r²SCAN+rVV10 run on zinc-blende InBi finished: solar absorptance of an opaque sample = 55 %, T_lum (film thickness 10 nm) = 37 %, average imaginary part of the interband relative permittivity (800–2500 nm) = 17
r²SCAN run on BaZrGe2O7 [C2], temperature: 300 K finished: cubic anharmonic force as a percentage of the harmonic force at classical thermal displacements = 15, percent of heat-carrying phonon scattering due to four-phonon processes = 7, 100 × κC/(κP + κC) = 7